When V2Ru5Ir in Amm2 is calculated with DFT-r2SCAN, the states at Fermi level with spin-orbit coupling is 1.07 per eV per atom and the cohesive energy with spin-orbit coupling is 5.98 eV/atom.

We ran r²SCAN+rVV10 on orthorhombic diantimony triselenide and found that its distance to the next valence band is 0.00 eV.

We ran DFT-r2SCAN on K2Cu(CO3)2 in Fdd2 and found that its mean on site force constant (K) is 44 N/m, its mean on site force constant (Cu) is 236 N/m, its mean on site force constant (C) is 867 N/m and its mean on site force constant (O) is 385 N/m.

We ran r²SCAN+rVV10 on CsYI4 in C2/c and found that its electron effective mass is 2.20 electron masses.

We ran r²SCAN with HSE06 band edges on a Ru_i center in germanium (remark: further charges may be stable) and found that its unpaired electrons (charge -1) is 1.

We ran r²SCAN+rVV10 on C37N31Si32 glass (ρ = 2.604 g/cm³) (remark: a learned potential made the glass) and found that its pressure is -3.0 GPa.

When Sm2Co(SO4)2(TeO3)2 in P-1 is calculated with r²SCAN+U, the rms displacement along one axis at 0 K (Sm) is 0.033 Å, the rms displacement along one axis at 0 K (Co) is 0.041 Å, the rms displacement along one axis at 0 K (Te) is 0.035 Å, the rms displacement along one axis at 0 K (S) is 0.042 Å and the rms displacement along one axis at 0 K (O) is 0.062 Å.

We ran DFT-r2SCAN on Y4RhAl12 in Im-3m and found that its colour CIELAB (L*) is 80, its colour CIELAB (a*) is -1, its colour CIELAB (b*) is -1 and its colour CIELAB (C*) is 1.

We ran DFT-HSE06 on CuInZrSe3 in P21/m and found that its calculated band gap is 0.77 eV.

When Ca2Gd2O5 in C2/m is calculated with DFT-r2SCAN, the calculated band gap is 3.70 eV.

When Re2AlGaSi2 in P21/m is calculated with HSEsol (remark: doubtful: it includes the strain energy of another functional's geometry), the energy relative to the P4mm order is 3.757 meV/atom.

When Ti5V3Cr16 in P-43m is calculated with MACE-MPA-0 (machine-learned potential), the bulk modulus is 185 GPa.

When a Te_Sb center in BaSbO2Cl in Cmcm is calculated with r²SCAN with HSE06 band edges (remark: further charges may be stable), the transition level above valence band (-1/-3) is 3.24 eV and the transition level below conduction band (-1/-3) is 0.74 eV.

When CsPr(CO3)2 in P-1 is calculated with DFT-r2SCAN, the shear modulus is 20.1 GPa, the Young's modulus is 52.6 GPa, the Poisson ratio is 0.31, the density is 4.34 g/cm³, the hydrostatic bulk modulus is 43.8 GPa and the universal anisotropy index is 1.1.

We ran DFT-r2SCAN on BaCd2Ge2 in I4/mmm and found that its field gradient Vzz (Ge) is 7.34 ×10²¹ V/m², its field gradient's asymmetry (Ge) is 0.00, its quadrupole coupling size (Ge) is 34.8 MHz and its highest NQR line (Ge) is 5.80 MHz.

We ran r²SCAN+rVV10 on NaTl2PSe4 in I-42m and found that its mean Bader charge (Na) is 0.85 e, its mean Bader charge (Tl) is 0.55 e, its mean Bader charge (P) is 0.52 e and its mean Bader charge (Se) is -0.61 e.

We ran DFT-r2SCAN on La2PtIn3 in P63/mmc (remark: metallic, and in good metals electrons carry most of the heat) and found that its bulk over shear modulus is 1.99, its longitudinal sound speed is 3.77 km/s, its transverse sound speed is 2.07 km/s, its mean sound speed is 2.30 km/s, its Debye temperature is 236 K and its minimum lattice thermal conductivity is 0.52 W/(m K).

We ran r²SCAN+rVV10 on a film of B1 lithium hydride (100) on tetragonal InGaAs2(112) [zincblende (110)] and found that its work of separation is 0.469 J/m², its shortest distance across is 1.71 Å and its interface dipole is -2.01 eV.

We ran r²SCAN+D3(BJ) on Sb4SSeTe4 in Pm and found that its lattice constant a is 7.258 Å, its lattice constant b is 4.178 Å, its lattice constant c is 10.25 Å, its density is 6.084 g/cm³, its mean distance to the nearest neighbour is 2.858 Å and its β of the conventional cell is 103.3 °.

We ran DFT-HSE06 on the (100) surface of Zn5S3Se2 in Imm2 (5.8 Å film) and found that its calculated smallest direct gap is 3.362 eV.

We ran r²SCAN+rVV10 on a film of cubic ScNiSb(100) on monoclinic gallium oxide (100) and found that its work of separation is 0.946 J/m², its shortest distance across is 1.94 Å and its interface dipole is -0.555 eV.

When In2O3-SiO2-SnO2-ZnO glass (molar ratio 50.4:22.6:15:12) is calculated with r²SCAN+rVV10 (remark: a learned potential made the glass), the harmonic heat capacity (100 K) is 0.175 J/(g K), the harmonic heat capacity (150 K) is 0.254 J/(g K), the harmonic heat capacity (200 K) is 0.315 J/(g K), the harmonic heat capacity (250 K) is 0.361 J/(g K), the harmonic heat capacity (300 K) is 0.394 J/(g K) and the harmonic heat capacity (400 K) is 0.438 J/(g K).

When the (10-11) surface of β-MoSi2 in P6222 is calculated with DFT-r2SCAN, the surface energy is 2.15 J/m².

When Tl2Cd(TeO3)2 in C2/m is calculated with r²SCAN+rVV10, the hole mass (normal to the ab plane) is 0.71 m_e, the hole mass (along b) is 2.1 m_e and the hole mass (along a) is 3.9 m_e.